DFT results

Crystal & Space group & Method & Mass that the first step gives off as O2 [%] \\
\hline
Sr3OsO6 & P21/c & r²SCAN & 8.7 \\
Cs2KMnO4 & Cmc21 & a search for the first decomposition (r2SCAN+U), in part estimated by learned potentials & 1.5 \\
tetragonal CuAl2O4 & I41/amd, no. 141 & r²SCAN & 4.4 \\